Within DFT (r2SCAN), Ag2PdF8 (P21/c) is found to have an electron effective mass along the b axis of 2.2 m₀, a me* (⊥ ab) of 2.5 m₀ and an effective electron mass in the a direction of 9.0 m₀.